hcp aluminium by PET-MAD-S 1.6 (machine-learned potential) => conventional cell volume (2 atoms) 32.02 Å³
Cs<sub>2</sub>SrSn<sub>2</sub>Se<sub>4</sub> [C2/m] by r2SCAN => unit cell volume (Z = 2) 639.7 Å³
boron monoselenide (BSe) [R-3m] by r²SCAN+D3(BJ) (remark: doubtful: the cell may not be fully relaxed) => cell volume (hexagonal axes, Z = 6) 193.1 Å³
RbKPdBr<sub>3</sub>Cl [Pm] by HSE06 => unit cell volume 250.5 Å³, number of formula units Z 1
ScInTe<sub>2</sub> [C2/m] by LDA => unit cell volume 226.7 Å³, number of formula units Z 2, volume per atom 28.34 Å³
CaAsO<sub>2</sub>Cl [P2<sub>1</sub>/m] by r2SCAN => unit-cell volume (Z = 2) 179.1 Å³
HfRu<sub>2</sub>Si [Fm-3m] by LDA => cell volume V (16 atoms) 224.5 Å³, volume per atom 14.03 Å³
Mg<sub>2</sub>GeSiAs<sub>4</sub> [I-4] by r2SCAN => unit cell volume 383.8 Å³, number of formula units Z 2
BST 50/50 (BaSrTi<sub>2</sub>O<sub>6</sub>) [Fm-3m] by PBE => volume of the unit cell 505.5 Å³, number of atoms in the cell 40, volume per atom 12.64 Å³
InAl<sub>3</sub>P<sub>4</sub> [P-43m] by r²SCANh => conventional cell volume 172.8 Å³, number of formula units Z 1
CsAuClF<sub>2</sub> [C2/m] by r2SCAN => volume of the unit cell (20 atoms) 546.9 Å³
IrOCl [P3m1] by HSE06+D3 => volume of the conventional unit cell (Z = 1) 44.20 Å³
Sr<sub>4</sub>AuAsS<sub>2</sub> [I4/mmm] by r2SCAN => unit-cell volume 477.6 Å³, number of formula units Z 2
AgHfF<sub>6</sub> [C2/m] by r2SCAN => cell volume V (16 atoms) 285.8 Å³
Y<sub>2</sub>Pd [Pnma] by PBEsol => cell volume (12 atoms) 293.4 Å³, volume per atom 24.45 Å³
Ta3V2CN4 [P3m1] by PBEsol => unit cell volume (10 atoms) 99.14 Å³